DFT results

CdSnPSb (space group #160) was studied in SevenNet-0 (machine-learned potential), where its volume of the unit cell (hexagonal axes, 12 atoms) equals 370.2 Å³. Within DFT-HSE06, Cd6BeS3Te4 (space group #160) is found to have a volume of the unit cell (hexagonal axes, Z = 3) of 1220 Å³. Within DFT-r2SCAN, Pd8Bi2As (space group P4/mmm) is found to have a volume of the unit cell of 188.2 Å³ and a number of formula units Z of 1. BaSrFe4O8 (space group #162) was studied in r2SCAN+U, where its volume of the unit cell equals 208.5 Å³, its number of formula units Z equals 1 and its volume per atom equals 14.89 Å³.